Q: What does AM05 give for half-Heusler LiZnP?
A: The cell volume V is 182.5 Å³ and the number of atoms in the cell is 12.

Task: estimate the GGA-PBEsol result for Ti2Si [I4/mcm].
Answer: cell volume V 181.5 Å³ and number of formula units Z 4

Task: estimate the SevenNet-0 (machine-learned potential) result for monoclinic ordered Al₃.₅In₀.₅BN₂As₃ [Pm] (remark: doubtful: it relaxed to a cell whose proportions differ from the given one's by over 8%).
Answer: cell volume V (20 atoms) 327.7 Å³

Task: estimate the GGA-PBEsol result for SnGeC [F222].
Answer: cell volume V 445.5 Å³, number of formula units Z 8 and volume per atom 18.56 Å³

Q: What does TPSS give for In2PAs [P-4m2]?
A: The cell volume V (4 atoms) is 111.0 Å³ and the volume per atom is 27.75 Å³.

Task: estimate the DFT-LDA result for chalcopyrite CdGeP₂.
Answer: cell volume V 349.0 Å³, number of atoms in the cell 16 and volume per atom 21.81 Å³

Task: estimate the HSE result for monoclinic Be₂Si₂AsP₃ [C2].
Answer: cell volume V 273.8 Å³ and number of formula units Z 2

Task: estimate the GGA-PBEsol result for Zr3Sc3Ru2Pd4 [I4/mmm].
Answer: cell volume V 415.0 Å³ and number of formula units Z 2

Task: estimate the MACE-MPA-0 (machine-learned potential) result for FeZnO2 [P-6m2] (remark: not the ground state).
Answer: cell volume V 48.96 Å³ and number of formula units Z 1

Task: estimate the PET-OMAD-S (machine-learned potential) result for PbSnO3 [P4mm].
Answer: cell volume V (5 atoms) 68.67 Å³ and volume per atom 13.73 Å³

Task: estimate the MACE-MPA-0 (machine-learned potential) result for orthorhombic Ag₂InAlSe₄ [Aem2].
Answer: cell volume V 876.1 Å³ and number of formula units Z 4

Task: estimate the LAK result for cubic ScPdAgZn [F4̄3m].
Answer: cell volume V 283.1 Å³ and number of formula units Z 4

Task: estimate the PET-OMat-S (machine-learned potential) result for orthorhombic TiIr₂ [Cmmm].
Answer: cell volume V (12 atoms) 177.3 Å³

Task: estimate the r²SCAN result for AgPbTeI [P3m1].
Answer: cell volume V (4 atoms) 141.9 Å³

Task: estimate the MACE-MPA-0 (machine-learned potential) result for tetragonal Zr₄Ag [I4/mmm].
Answer: cell volume V 221.5 Å³ and number of formula units Z 2

Task: estimate the r²SCAN result for Ca2Pd2Sb [C2/c].
Answer: cell volume V (20 atoms) 450.0 Å³